| Formula | Space group | Method | Result |
|---|---|---|---|
| hcp Re | No. 194 | hybrid DFT (HSE06) | unit cell volume (2 atoms) 29.06 Å³ |
| tetragonal Sr2Cu2MgO2Se2 | No. 139 | hybrid DFT (HSE06) | unit-cell volume 304.5 Å³; number of formula units Z 2 |
| Ta4C3N | Fmm2 | DFT (PBEsol) | conventional cell volume 355.7 Å³; number of formula units Z 4; volume per atom 11.12 Å³ |
| orthorhombic Ga3PN2 | No. 36 | hybrid DFT (HSE06) | volume of the unit cell 332.6 Å³; number of atoms in the cell 24 |
| LiNbO2 | P63/mmc | hybrid DFT (HSE06) | cell volume V (8 atoms) 75.44 Å³ |
| orthorhombic ScGa2AlN4 | No. 25 | SevenNet-l3i5 (machine-learned potential) | volume of the conventional unit cell 97.61 Å³; number of formula units Z 1 |
| rhombohedral Cs3RhCl6 | No. 148 | PET-MAD-S 1.6 (machine-learned potential) | cell volume (hexagonal axes) 1022 Å³; number of formula units Z 3; volume per atom 34.05 Å³ |
| hexagonal Hf11Sn2N10 | No. 187 | DFT (r2SCAN) | unit-cell volume (23 atoms) 301.1 Å³ |
| monoclinic MgSiO3 | No. 12 | DFT (PBE) | volume of the conventional unit cell (20 atoms) 188.0 Å³ |
| monoclinic Cs2SrCaI6 | No. 14 | DFT (r2SCAN) | volume of the conventional unit cell 965.8 Å³; number of formula units Z 2; volume per atom 48.29 Å³ |
| triclinic YVSe2S2 | No. 2 | r2SCAN+rVV10 | cell volume V (Z = 2) 307.8 Å³; volume per atom 25.65 Å³ |
| monoclinic PbSnS2 | No. 11 | r2SCAN+rVV10 | conventional cell volume 199.9 Å³; number of formula units Z 2; volume per atom 24.98 Å³ |
| monoclinic TaNbMoWSe8 | No. 6 | rev-vdW-DF2 | cell volume V 253.6 Å³; number of formula units Z 1 |
| orthorhombic MnIrBi4 | No. 18 | r2SCAN+rVV10 | cell volume V (12 atoms) 306.8 Å³ |
| monoclinic Li2SnSe3 | No. 9 | r2SCAN+rVV10 | cell volume V (Z = 4) 605.8 Å³ |
| TaNiAgAl | F-43m | DFT (PBEsol) | cell volume V 236.7 Å³; number of formula units Z 4; volume per atom 14.79 Å³ |